compound	space group	theory	result
AuCuK₂I₆	I4/mmm	r²SCAN+rVV10	shortest Cu–I bond length 2.49 Å; shortest Au–I bond length 2.68 Å; shortest K–I bond length 4.03 Å
NiCuNaF₆	P-31c	r²SCAN+U	shortest Cu–F bond length 1.90 Å; shortest Ni–F bond length 2.00 Å; shortest Na–F bond length 2.30 Å
Y₂NaRbF₈	Pmmm	r2SCAN meta-GGA	shortest Y–F bond length 2.29 Å; shortest Na–F bond length 2.53 Å; shortest Rb–F bond length 2.66 Å
NpCa₂RbBr₈	P2/m	r²SCAN+rVV10	shortest Ca–Br bond length 2.85 Å; shortest Np–Br bond length 2.87 Å; shortest Rb–Br bond length 3.23 Å
TmGdCs₂S₄	P-3m1	r²SCAN+rVV10	shortest Tm–S bond length 2.74 Å; shortest Gd–S bond length 2.78 Å; shortest Cs–S bond length 3.45 Å
Mg2Au8Sn	Immm	r2SCAN meta-GGA	shortest Au–Sn bond length 2.71 Å; shortest Mg–Au bond length 2.77 Å; Au–Au nearest-neighbor distance 2.81 Å
SrPd2Ag10	Fmmm	r2SCAN meta-GGA	shortest Pd–Ag bond length 2.73 Å; Ag–Ag nearest-neighbor distance 2.75 Å; shortest Sr–Ag bond length 3.32 Å
Mo₂RuSe₄	P1	r2SCAN meta-GGA	shortest Ru–Se bond length 2.46 Å; shortest Mo–Se bond length 2.52 Å
Mn(BH4)2	P-4n2	r2SCAN meta-GGA	shortest B–H bond length 1.22 Å; shortest Mn–H bond length 2.05 Å
RuMoVNb	P4mm	r2SCAN meta-GGA	shortest V–Mo bond length 2.63 Å; shortest V–Ru bond length 2.69 Å; shortest Nb–Ru bond length 2.72 Å
InAu₂Sc₃	P4/mmm	r2SCAN meta-GGA	shortest Sc–Au bond length 2.90 Å; shortest Sc–In bond length 3.09 Å
TiHf₃Sr₄O₁₂	P-1	r2SCAN meta-GGA	shortest Ti–O bond length 1.98 Å; shortest Hf–O bond length 2.05 Å; shortest Sr–O bond length 2.52 Å
Ru₆V₅Ti	Immm	r2SCAN meta-GGA	shortest Ti–Ru bond length 2.58 Å; shortest V–Ru bond length 2.58 Å
Ca2(Se2O5)(SeO3)	P-1	r2SCAN meta-GGA	shortest Se–O bond length 1.65 Å; shortest Ca–O bond length 2.31 Å
Ir₅Ba₆O₁₆	Cmce	r2SCAN meta-GGA	shortest Ir–O bond length 1.96 Å; shortest Ba–O bond length 2.59 Å
SnHf₃C₂ MAX phase	-	r2SCAN meta-GGA	shortest Hf–C bond length 2.24 Å; shortest Hf–Sn bond length 3.07 Å
Fe₄NiMgO₈	R3m	r²SCAN+U	shortest Fe–O bond length 1.90 Å; shortest Mg–O bond length 1.95 Å; shortest Ni–O bond length 2.05 Å
ZnSb2O3Br2	P-1	r²SCAN+rVV10	shortest Zn–O bond length 1.96 Å; shortest Sb–O bond length 2.02 Å; shortest Zn–Br bond length 2.43 Å; shortest Sb–Br bond length 2.89 Å
Cs₂NaFeC₆N₆	P2₁/c	r2SCAN meta-GGA	shortest C–N bond length 1.16 Å; shortest Fe–C bond length 1.91 Å; shortest Na–N bond length 2.46 Å; shortest Cs–N bond length 3.30 Å
Co₅Sc₂SiB₂	P4/mbm	r2SCAN meta-GGA	shortest Co–B bond length 2.06 Å; shortest Co–Si bond length 2.43 Å; shortest Sc–B bond length 2.48 Å
NaGeI₃	P2₁/m	r²SCAN+rVV10	shortest Ge–I bond length 2.88 Å; shortest Na–I bond length 3.09 Å
NiCoMg	Amm2	r2SCAN meta-GGA	Co–Co nearest-neighbor distance 2.31 Å; Ni–Ni nearest-neighbor distance 2.36 Å; shortest Co–Ni bond length 2.38 Å; shortest Mg–Ni bond length 2.76 Å
Sr2Mg6IrPd	Fm-3m	r2SCAN meta-GGA	shortest Mg–Ir bond length 2.53 Å; shortest Mg–Pd bond length 2.55 Å; shortest Sr–Mg bond length 3.59 Å
LiSbSeS	Cc	r2SCAN meta-GGA	shortest Sb–S bond length 2.37 Å; shortest Li–S bond length 2.64 Å; shortest Sb–Se bond length 2.70 Å